Q: What does r²SCAN give for lanthanum cobalt oxide (La3CoO) [Pnma]?
A: The shear modulus is 27 GPa and the Young's modulus is 71 GPa.

Task: estimate the r²SCAN result for GaGeN3Zn [P21] (temperature: 300).
Answer: lattice thermal conductivity in its best direction at 300 K by the Boltzmann equation in r2SCAN 81.03 W/(m K), mean lattice thermal conductivity with one isotope of each element at 300 K by the Boltzmann equation in r2SCAN 82.16 W/(m K), free path beyond which half of the heat is carried at 300 K by the Boltzmann equation in r2SCAN 544.1 nm, lattice thermal conductivity along a at 300 K by the Boltzmann equation in r2SCAN 73.76 W/(m K), lattice thermal conductivity along b at 300 K by the Boltzmann equation in r2SCAN 81.03 W/(m K) and lattice thermal conductivity along c at 300 K by the Boltzmann equation in r2SCAN 73.29 W/(m K)